Computed values

[r2SCAN] Ti₂RhPtCu₂Al₂ [P4̄m2]: unscreened Drude plasma energy = 3.05 eV, lowest plasmon excitation energy = 16.09 eV, negative of the ratio of the real to the imaginary part of the permittivity at 633 nm = 0.10, solar-weighted absorptance of an optically thick sample = 48 %, VLT (10 nm film) = 27 %, width of the hyperbolic region = 0.00 eV
[r2SCAN+rVV10] vanadium(IV) selenide [C2/m]: unscreened Drude plasma energy = 1.93 eV, lowest of the three principal unscreened plasma energies = 0.38 eV, lowest plasmon excitation energy = 6.88 eV, solar-weighted absorptance of an optically thick sample = 58 %, VLT (10 nm film) = 42 %, width of the hyperbolic region = 0.00 eV
[r2SCAN] Ti2Pd6Cu [Fmmm]: unscreened Drude plasma energy = 3.18 eV, lowest of the three principal unscreened plasma energies = 2.61 eV, lowest plasmon excitation energy = 9.20 eV, solar-weighted absorptance of an optically thick sample = 40 %, VLT (10 nm film) = 16 %, width of the hyperbolic region = 0.00 eV
[r2SCAN] Ba₂Pt₆BSb [R3̄m]: unscreened Drude plasma energy = 2.17 eV, lowest of the three principal unscreened plasma energies = 1.86 eV, lowest plasmon excitation energy = 12.01 eV, negative of the ratio of the real to the imaginary part of the permittivity at 633 nm = 0.11, solar-weighted absorptance of an optically thick sample = 42 %, VLT (10 nm film) = 28 %
[r2SCAN] BaYAuSi₃ [Fmmm]: unscreened Drude plasma energy = 2.89 eV, lowest of the three principal unscreened plasma energies = 2.59 eV, lowest plasmon excitation energy = 12.65 eV, solar-weighted absorptance of an optically thick sample = 55 %, VLT (10 nm film) = 25 %, width of the hyperbolic region = 0.00 eV
[r2SCAN] MoIr₂Si₃ [Pmc2₁]: unscreened Drude plasma energy = 3.30 eV, lowest of the three principal unscreened plasma energies = 1.93 eV, lowest plasmon excitation energy = 22.27 eV, solar-weighted absorptance of an optically thick sample = 50 %, VLT (10 nm film) = 34 %, width of the hyperbolic region = 0.00 eV
[r2SCAN] Y₅Ge₆ [Cmmm]: unscreened Drude plasma energy = 3.26 eV, lowest of the three principal unscreened plasma energies = 1.93 eV, lowest plasmon excitation energy = 15.20 eV, solar-weighted absorptance of an optically thick sample = 48 %, VLT (10 nm film) = 29 %, width of the hyperbolic region = 0.00 eV
[r2SCAN] Y₂CuGa₂Ge [P6̄m2]: unscreened Drude plasma energy = 3.72 eV, lowest of the three principal unscreened plasma energies = 2.26 eV, lowest plasmon excitation energy = 14.40 eV, solar-weighted absorptance of an optically thick sample = 50 %, VLT (10 nm film) = 36 %, width of the hyperbolic region = 0.00 eV
[r2SCAN] Mn3Al [Pmmm]: unscreened Drude plasma energy = 2.63 eV, lowest of the three principal unscreened plasma energies = 1.41 eV, lowest plasmon excitation energy = 15.84 eV, negative of the ratio of the real to the imaginary part of the permittivity at 633 nm = 0.07, solar-weighted absorptance of an optically thick sample = 42 %, VLT (10 nm film) = 22 %
[r2SCAN] Pd2Cu3 [P4/mmm]: unscreened Drude plasma energy = 5.80 eV, negative of the ratio of the real to the imaginary part of the permittivity at 633 nm = 0.56, solar-weighted absorptance of an optically thick sample = 33 %, VLT (10 nm film) = 27 %, width of the hyperbolic region = 0.00 eV, interband ε_2 averaged over 800–2500 nm = 32
[r2SCAN] HfNiRh₂ [P4/mmm]: unscreened Drude plasma energy = 4.94 eV, lowest of the three principal unscreened plasma energies = 4.73 eV, lowest plasmon excitation energy = 10.12 eV, solar-weighted absorptance of an optically thick sample = 43 %, VLT (10 nm film) = 20 %, width of the hyperbolic region = 0.00 eV
[r2SCAN] BaAuZnSn₂ [I4̄m2]: unscreened Drude plasma energy = 4.77 eV, lowest of the three principal unscreened plasma energies = 4.44 eV, lowest plasmon excitation energy = 11.27 eV, solar-weighted absorptance of an optically thick sample = 43 %, VLT (10 nm film) = 18 %, width of the hyperbolic region = 0.00 eV
[r2SCAN] Li₂Si [R3̄m]: unscreened Drude plasma energy = 4.15 eV, lowest of the three principal unscreened plasma energies = 2.43 eV, lowest plasmon excitation energy = 2.44 eV, threshold photon energy ħω_ib for interband absorption = 0.61 eV, width of the transparent region above the plasmon frequency = 0.00 eV, solar-weighted absorptance of an optically thick sample = 53 %
[r2SCAN] ScAuAl₂ [Cmcm]: unscreened Drude plasma energy = 3.62 eV, lowest of the three principal unscreened plasma energies = 3.39 eV, lowest plasmon excitation energy = 14.43 eV, solar-weighted absorptance of an optically thick sample = 44 %, VLT (10 nm film) = 19 %, width of the hyperbolic region = 0.00 eV
[r2SCAN] Sc₅FeCu₄ [P4/mmm]: unscreened Drude plasma energy = 4.80 eV, lowest of the three principal unscreened plasma energies = 4.01 eV, lowest plasmon excitation energy = 13.12 eV, negative of the ratio of the real to the imaginary part of the permittivity at 633 nm = 0.24, solar-weighted absorptance of an optically thick sample = 41 %, VLT (10 nm film) = 47 %
[r2SCAN] IrZnB [P21/m]: unscreened Drude plasma energy = 3.87 eV, lowest of the three principal unscreened plasma energies = 2.82 eV, lowest plasmon excitation energy = 21.47 eV, solar-weighted absorptance of an optically thick sample = 53 %, VLT (10 nm film) = 23 %, width of the hyperbolic region = 0.01 eV